Calculated properties

La1 N4 Sr2 Ta1 (space group Pmn2₁) | r²SCAN | spontaneous polarisation: 66.5 μC/cm² | switching barrier upper bound: 130 meV/atom | polar well depth upper bound: 130 meV/atom | ideal switching field upper bound: 27.9 MV/cm | non-polar reference's energy above the crystal: 130 meV/atom